Cs2LiDyBr6 (P4/mmm, #123) by HSE06 (remark: another spin order may be lower) -> magnetic moment 5.0 μB/formula unit
Li7V2O4F7 (C2, #5) by r2SCAN+U (remark: the magnetic order is undecided) -> M_tot 2.0 μB per formula unit
Y8Zn2Ga (C2/m, #12) by r2SCAN -> magnetic moment 0.65 μB per formula unit
Ag2Te3O8 (P21/c) by r2SCAN -> net magnetic moment 0.00 μB/formula unit
LiNbCoAl (P42/mmc) by PBEsol (remark: another spin order may be lower) -> magnetic moment per formula unit 0.51 μB
Ba2RuSnO6 (Fm-3m, #225) by PBEsol (remark: other calculations of this phase find no net moment) -> total magnetic moment per formula unit 2.17 μB
UFeS3 (Cmcm) by LDA (remark: another spin order may be lower) -> net magnetic moment 2.00 μB per formula unit
Rb8AuIn11 (P63/m, #176) by r2SCAN -> magnetic moment 0.00 μB per formula unit